Computed values

Task: estimate the r2SCAN result for CrRh4CuGa2 (P4/mmm) (remark: metallic, and in good metals electrons carry most of the heat).
Answer: bulk over shear modulus 2.49, longitudinal sound speed 5.62 km/s, transverse sound speed 2.88 km/s, mean sound speed 3.22 km/s, Debye temperature 405 K and minimum lattice thermal conductivity 1.1 W/(m K)

Task: estimate the r2SCAN result for Ir6Pt4NiPd (P-1).
Answer: density of states within about 0.4 eV of the Fermi level 1.231 states/eV per atom and energy of mixing from Ir3Pt2Ni and Ir3Pt2Pd in the C2/m structure 2.949 meV/atom

Task: estimate the r²SCAN+rVV10 result for C5H6N3NaO7 (P2_1/m).
Answer: nearest neighbours (O–H) 0.97 Å, nearest neighbours (C–H) 1.08 Å, nearest neighbours (O–N) 1.23 Å, nearest neighbours (C–O) 1.24 Å, nearest neighbours (C–N) 1.34 Å and nearest neighbours (C–C) 1.39 Å

Q: What does SevenNet-0 (machine-learned potential) give for MnWC2 (P6_3/mmc) (remark: without LO-TO splitting)?
A: The top optical phonon is 679 cm-1.

Q: What does r2SCAN give for SrPtAg (P21/c)?
A: The permittivity at 633 nm (ε1) is 0.58 and the permittivity at 633 nm (ε2) is 12.

Task: estimate the r²SCAN, against HSE06's band edges result for interstitial Cu in PbZrO3 (Pbam).
Answer: defect's donor level, below the conduction-band bottom 0.38 eV, defect's acceptor level, above the valence-band top 3.48 eV and defect's deepest level, from the nearer band edge 1.37 eV

Q: What does r2SCAN give for YbS2 (P-1)?
A: The states at Fermi level with spin-orbit coupling is 1.34 per eV per atom.

Task: estimate the r²SCAN+rVV10 with HSE06 band edges result for Va_In in CdInSbTe (R3m) (in the growth regime where the defect forms most readily).
Answer: formation energy with Fermi level at valence band top (charge +1) 1.77 eV, formation energy with Fermi level at valence band top (charge 0) 2.50 eV, formation energy with Fermi level at valence band top (charge -2) 3.31 eV and formation energy with Fermi level at valence band top (charge -3) 3.96 eV

Q: What does r2SCAN give for MgPt2 (Cmcm)?
A: The interband ε2 (0.5 eV) is 87, the interband ε2 (0.75 eV) is 45, the interband ε2 (1 eV) is 38, the interband ε2 (1.25 eV) is 32, the interband ε2 (1.5 eV) is 30 and the interband ε2 (2 eV) is 25.

Q: What does r²SCAN with HSE06 band edges give for Li_Be in Be2GeSiP4 (I-4) (2c site (0, 0.5, 0.25), most favorable growth conditions for this defect)?
A: The formation energy with Fermi level at valence band top (charge 0) is 1.78 eV and the formation energy with Fermi level at valence band top (charge -1) is 1.84 eV.

Q: What does r²SCAN+rVV10 give for Cs2TlSbO4 (I-4)?
A: The hole mass (in the ab plane) is 6.2 m_e and the hole mass (along c) is 6.5 m_e.

Task: estimate the DD-RSH-CAM result for Va_Sb in hexagonal perovskite Ba3MgSb2O9.
Answer: transition level above valence band (+2/-1) 2.73 eV, transition level below conduction band (+2/-1) 3.72 eV, transition level above valence band (-1/-2) 3.75 eV and transition level below conduction band (-1/-2) 2.70 eV